Computed values

tetragonal Ca₃ErPd₄ (space group P4/mmm) by r2SCAN -> lowest principal value of ρe-ph at 300 K from r2SCAN with any correction for spin-orbit interaction 8.48 μΩ-cm
orthorhombic Ba₂CuS₃ (space group Immm) by r2SCAN -> lowest principal value of ρe-ph at 300 K from r2SCAN with any correction for spin-orbit interaction 20.37 μΩ-cm
Sc6N5 (space group C2/m) by r2SCAN -> lowest principal value of ρe-ph at 300 K from r2SCAN with any correction for spin-orbit interaction 16.03 μΩ-cm
Zr3N (space group R-3c) by r2SCAN -> lowest principal value of ρe-ph at 300 K from r2SCAN with any correction for spin-orbit interaction 48.04 μΩ-cm
rhombohedral Zr₃ON (space group R3̄) by r2SCAN -> lowest principal value of ρe-ph at 300 K from r2SCAN with any correction for spin-orbit interaction 54.20 μΩ-cm